DFT results

* alpha-quartz GeO2 (P3121), +1.5% uniaxial strain parallel to [1-100]: DFT-HSE06 computed E_g^dir 5.597 eV; vs experiment: unstrained GeO2 (hexagonal, quartz type, P3121): band gap 6.6 eV
* Ba5Bi2O2 (C2/m): DFT-HSE06 computed smallest direct band-gap energy E_g,dir 1.51 eV, computed SOC-corrected band gap 1.11 eV, computed E_g^dir (with SOC) 1.11 eV
* Ti2NbAl (P4/mmm): DFT-r2SCAN Debye temperature from elastic constants 412.8 K
* Y13Ag2 (P-1): DFT-r2SCAN magnetization M 0.22 Bohr magnetons per atom
* YBi2O4I (P4/mmm): DFT-r2SCAN F_vib(50 K) 46 meV per atom, F_vib(100 K) 42 meV per atom, F_vib(200 K) 26 meV per atom, F_vib(298 K) 0.0 meV per atom, F_vib(600 K) -117 meV per atom, F_vib(1000 K) -331 meV per atom
* KNaPdS2 (Cmc21), (010) surface, 22.0 Å film: DFT (LDA) surface EA 3.64 eV
* EuNpO4 (C2/c): r²SCAN+U abs(m_spin) on Eu (SOC) 5.96 μB, abs(m_spin) on Np (SOC) 1.63 μB, total spin magnetization with SOC 7.85 μB per formula unit
* TmOsB4 (Pbam): DFT-r2SCAN absorption cross section per particle volume (C_abs/V) for a small sphere immersed in water, 400 to 700 nm 11 μm²/μm³, absorption cross section per particle volume (C_abs/V) for a small sphere immersed in water, 700 to 1350 nm 6.8 μm²/μm³
* Ti6C3N2 (C2/m), biaxially strained by -3% in the (010) plane: DFT-PBEsol mean atomic volume 10.1 A^3/atom
* brownmillerite-type Sr2In2O5, neutral Sr vacancy, Sr-rich regime: DFT-r2SCAN formation enthalpy 7.58 eV
* CaZnSn2As4 (I-4): r²SCAN+rVV10 density 4.72 g/cm^3, energy relative to competing phases 142 meV per atom, cohesive energy E_c 3.23 eV atom⁻¹
* Sr2TiO4(001) [I4/mmm] on top of LaOF(001) [P4/nmm]: r²SCAN+rVV10 with HSE06 band edges VBO (Sr2TiO4 − LaOF) -0.592 eV, CBO (Sr2TiO4 − LaOF) -3.45 eV
* Nb3Te (Pm-3n), P-for-Te substitution, substituted fraction x = 1/8: DFT-HSE06 substitution energy E_sub -0.88 eV
* Ba2Mg2As2O (C2/m): DFT-r2SCAN electron Fröhlich coupling constant 1.44, conduction-band polaron binding energy 37 meV, electron polaron mass 0.51 m₀, effective LO phonon energy ħω_LO 25 meV
* NiAlO2 (C2/m), double counting: following, bands: pbesol, kelvin: 600: PBEsol+DMFT at 600 K magnetic-ion contribution to the states at the poorer edge of the DMFT gap (0 if there is no gap or a wide band sets it) 81 %
* Fe2MnGa (I4/mmm): r²SCAN with spin-orbit coupling in second variation orbital magnetic moment of the most magnetic atom (r2SCAN) 0.006 μB